HfRu2RhB (P4/mmm) by r2SCAN -> E_hull 25 meV/atom, atomization energy per atom 6.75 eV per atom, DOS(E_F) 0.33 per eV per atom, bare Sommerfeld coefficient 3.85 mJ/(mol K²), ρ 12.01 g cm⁻³, heat of formation with spin-orbit effects included -0.630 eV per atom
Ca4SbAs2 (I-42d) by r2SCAN+rVV10 -> E_hull 57 meV/atom, atomization energy per atom 3.81 eV per atom, DOS(E_F) 0.70 per eV per atom, bare Sommerfeld coefficient 11.62 mJ/(mol K²), ρ 3.84 g cm⁻³, heat of formation with spin-orbit effects included -1.273 eV per atom
Sr2MgZn4Si3 (P-4m2, tetragonal) by r2SCAN -> E_hull 44 meV/atom, atomization energy per atom 2.85 eV per atom, DOS(E_F) 0.25 per eV per atom, bare Sommerfeld coefficient 5.8 mJ/(mol K²), ρ 4.59 g cm⁻³
Mg2Ge (Pnma, orthorhombic) by r2SCAN -> lowest optical phonon frequency at Γ (imaginary shown as negative) 55.91 cm-1, directionally averaged linear coefficient of thermal expansion (CTE) at 300 K 19.46 ppm/°C, thermodynamic Grüneisen parameter γ_th at 300 K 1.726, isobaric heat capacity C_p at T = 300 K 72.24 J/(mol K), entropy at 298.15 K 95.37 J/(mol K); vs observed: Mg2Ge (Fm-3m): linear thermal expansion coefficient = 15 10⁻⁶/K (300 K), Grüneisen parameter = 1.38 (high-temperature value, thermal expansion), heat capacity = 16.62 cal/(mol K) (298 K), standard entropy = 20.67 cal/(mol K) (298 K)
Hf3Ti3NiSb2 (P-62m, hexagonal) by r2SCAN -> E_hull 35 meV/atom, atomization energy per atom 5.25 eV per atom, DOS(E_F) 0.45 per eV per atom, bare Sommerfeld coefficient 9.63 mJ/(mol K²), ρ 9.42 g cm⁻³, heat of formation with spin-orbit effects included -0.484 eV per atom
Fe-doped Ni3Al4 (Fe on 2/24 Ni sites) by r2SCAN -> volume change relative to the constituent elements -5.04 %, energy of formation ΔE_f -0.6125 eV/atom, E_hull (compound itself excluded from the hull) 0.0102 eV/atom
Zr5Sb4 (P6_3/mcm, hexagonal) by r2SCAN, harmonic, at constant volume -> r²SCAN-calculated harmonic lattice heat capacity C_v at 298 K 215.1 J/(mol K)
Ta5Al3C (P6_3/mcm, hexagonal) by r2SCAN -> E_hull 42 meV/atom, atomization energy per atom 6.87 eV per atom, DOS(E_F) 0.30 per eV per atom, bare Sommerfeld coefficient 6.30 mJ/(mol K²), ρ 11.95 g cm⁻³, heat of formation with spin-orbit effects included -0.421 eV per atom
Cu6Sn5 with Au on 4 of 12 Cu sites by r2SCAN -> volume change relative to the constituent elements -3.54 %, energy of formation ΔE_f -0.0842 eV/atom, E_hull (compound itself excluded from the hull) 0.019 eV/atom
VSiO(PO4)2 (P4/ncc, tetragonal) by harmonic phonons in HSE06 (with PBEsol+U's Born charges) -> vibrational contribution to the entropy at T = 298 K at the HSE06 level 198 J/(mol K), heat capacity at 298 K in the harmonic approximation (HSE06) 199 J/(mol K), high-to-low edge ratio of the lowest-lying vibrational band gap with the HSE06 hybrid functional (1 for a gapless spectrum) 1.02, HSE06 highest zone-center phonon frequency without the non-analytical correction 1344 cm-1, largest imaginary phonon frequency (HSE06, given as negative, 0 if none) 0 cm-1, lowest HSE06 optical phonon frequency at Γ (negative if imaginary) 55 cm-1
Li3AlBi2 (Ibam) by r2SCAN -> heat capacity C_v at 50 K 54.0 J/(mol K), heat capacity C_v at 100 K 91.8 J/(mol K), heat capacity C_v at 200 K 127.8 J/(mol K), heat capacity C_v at 298 K 138.6 J/(mol K), heat capacity C_v at 600 K 147.0 J/(mol K), heat capacity C_v at 1000 K 148.8 J/(mol K)
TiNiSi-type MnCoGe by r2SCAN -> E_hull 21 meV/atom, atomization energy per atom 4.17 eV per atom, DOS(E_F) 0.16 per eV per atom, bare Sommerfeld coefficient 1.14 mJ/(mol K²), ρ 7.96 g cm⁻³
PdPtAgBi (F-43m, cubic) by r2SCAN -> E_hull 86 meV/atom, atomization energy per atom 3.84 eV per atom, DOS(E_F) 0.43 per eV per atom, bare Sommerfeld coefficient 4.08 mJ/(mol K²), ρ 14.01 g cm⁻³, heat of formation with spin-orbit effects included -0.021 eV per atom
Nb2PtAu (I4/mmm) by r2SCAN -> E_hull 56 meV/atom, atomization energy per atom 5.88 eV per atom, DOS(E_F) 0.60 per eV per atom, bare Sommerfeld coefficient 5.64 mJ/(mol K²), ρ 14.35 g cm⁻³, heat of formation with spin-orbit effects included -0.412 eV per atom
TiIrSi (Pnma, orthorhombic), at a pressure of 5 GPa by PBEsol+DMFT -> electronic specific heat coefficient C_el/T 6.630 mJ/(mol K²)
Ti2MoGe (P4/mmm) by r2SCAN -> E_hull 78 meV/atom, atomization energy per atom 5.19 eV per atom, DOS(E_F) 0.48 per eV per atom, bare Sommerfeld coefficient 4.56 mJ/(mol K²), ρ 7.04 g cm⁻³
Mg2MnN3 (P-1) by PBEsol+DMFT -> electronic specific heat coefficient C_el/T 14.124 mJ/(mol K²)
Ta3AuN (Cmcm, orthorhombic) by r2SCAN -> E_hull 70 meV/atom, atomization energy per atom 7.02 eV per atom, DOS(E_F) 0.43 per eV per atom, bare Sommerfeld coefficient 5.00 mJ/(mol K²), ρ 16.64 g cm⁻³, heat of formation with spin-orbit effects included -0.633 eV per atom
C14 Laves phase GdOs2 by r2SCAN -> E_hull 0.0 meV/atom, atomization energy per atom 7.00 eV per atom, DOS(E_F) 0.88 per eV per atom, bare Sommerfeld coefficient 6.21 mJ/(mol K²), ρ 16.45 g cm⁻³, heat of formation with spin-orbit effects included -0.282 eV per atom
Cu3Si (I4/mmm, tetragonal) by PET-MAD, harmonic, on a structure that the potential relaxed and DFT didn't -> MLIP ratio of the top to the bottom of the first phonon gap (1 if gapless) 1, zero-point vibrational energy (ZPVE) from a machine-learning interatomic potential 35.7 meV/atom, vibrational entropy at 298 K from a machine-learning potential 118.0 J/(mol K)
Li2VO(SO4)2 (I4cm, tetragonal) by r2SCAN+U -> heat capacity C_v at 50 K 41 J/(mol K), heat capacity C_v at 100 K 92 J/(mol K), heat capacity C_v at 200 K 172 J/(mol K), heat capacity C_v at 298 K 224 J/(mol K), heat capacity C_v at 600 K 298 J/(mol K), heat capacity C_v at 1000 K 328 J/(mol K)
SrMgPdSn2 (P4/nmm) by r2SCAN -> E_hull 8 meV/atom, atomization energy per atom 3.48 eV per atom, DOS(E_F) 0.39 per eV per atom, bare Sommerfeld coefficient 4.65 mJ/(mol K²), ρ 5.96 g cm⁻³, heat of formation with spin-orbit effects included -0.649 eV per atom
Cs3Mg3VW3O16 (R3c), element: Mg by harmonic phonons in HSE06 (as a correction to r2SCAN's) (remark: relaxed again to a c axis 9% longer than its try's) -> high-to-low edge ratio of the lowest-lying vibrational band gap with the HSE06 hybrid functional (1 for a gapless spectrum) 1.28, ZPE (HSE06) 66.4 meV/atom, vibrational contribution to the entropy at T = 298 K at the HSE06 level 738 J/(mol K), heat capacity at 298 K in the harmonic approximation (HSE06) 489 J/(mol K), average vibrational frequency of Mg (HSE06) 363 cm-1, HSE06-calculated mean force constant of the magnesium sublattice 216 N/m
TiV2Ga (Ama2) by r2SCAN -> E_hull 44 meV/atom, atomization energy per atom 4.49 eV per atom, DOS(E_F) 0.79 per eV per atom, bare Sommerfeld coefficient 7.44 mJ/(mol K²), ρ 6.16 g cm⁻³